formula	space group	case	theory	remark	result
Cu₂CdIn₂Se₅	Cm	n-type carriers	r2SCAN + spin-orbit coupling	The undoped crystal's own electrons and holes change the coefficient by 10 μV/K or more up to 10¹⁸ per cm³ at 300 K, up to 10¹⁹ at 600 K and up to 10¹⁹ at 900 K, and the second set's often at heavier doping and lower temperature too. Those values hang on the gap, and on giving electrons and holes the same relaxation time. r2SCAN can close a real gap. HSE06 gives these bands a gap of 0.58 eV	Seebeck coefficient at 300 K (doping 1e+18 per cm³) -47 μV/K; Seebeck coefficient at 300 K (doping 1e+19 per cm³) -51 μV/K
Sr₂YSbO₆	Fm3̄m	-	r²SCAN	-	volume 14.3 Å³ per atom
wurtz-stannite Ag₂CdGeS₄	-	Sb-on-Ge substitution	r2SCAN with HSE06 band edges	-	zero phonon line (hole capture at charge 0) 1.15 eV; relaxation energy (hole capture at charge 0) 0.45 eV; mean phonon energy (hole capture at charge 0) 31 meV; lower bound on the Huang Rhys factor (hole capture at charge 0) 14.5; classical barrier to nonradiative capture (hole capture at charge 0) 0.27 eV; emission peak if radiative (hole capture at charge 0) 0.70 eV
W₃CrB₄	P1	Se-on-B substitution (site 4 of 4), 1 in 16	rev-vdW-DF2	doubtful: it includes the strain energy of another functional's geometry	substitution energy 4.81 eV